* TlCrSnCl6 (space group No. 149): r²SCAN+U+rVV10 largest sphere-integrated spin magnetic moment 2.73 μ_B
* BaFeO3 (space group Cmcm): r²SCAN+U largest sphere-integrated spin magnetic moment 1.84 μ_B, total energy of the lowest non-AM ordering minus that of the lowest AM ordering -21 meV per magnetic atom
* Zr4CoGe3 (space group No. 6): r²SCAN largest sphere-integrated spin magnetic moment 1.41 μ_B
* MgPd2F8 (space group No. 12): r²SCAN largest sphere-integrated spin magnetic moment 0.54 μ_B
* CrH2 (space group I4/mmm): r²SCAN largest sphere-integrated spin magnetic moment 2.45 μ_B
* NiRh2Ir (space group No. 139): r²SCAN largest sphere-integrated spin magnetic moment 0.67 μ_B
* CrVO3 (space group P1): r²SCAN+U largest sphere-integrated spin magnetic moment 2.40 μ_B
* MnSiON (space group No. 29): r²SCAN largest sphere-integrated spin magnetic moment 3.60 μ_B, total energy of the lowest non-AM ordering minus that of the lowest AM ordering -0.7 meV per magnetic atom
* TaFe6Al5 (space group No. 10): r²SCAN largest sphere-integrated spin magnetic moment 2.05 μ_B, total energy of the lowest non-AM ordering minus that of the lowest AM ordering -46 meV per magnetic atom
* NbCrMn4 (space group No. 216): r²SCAN largest sphere-integrated spin magnetic moment 3.33 μ_B
* W2Mn3Si (space group No. 194): r²SCAN largest sphere-integrated spin magnetic moment 1.90 μ_B, total energy of the lowest non-AM ordering minus that of the lowest AM ordering -84 meV per magnetic atom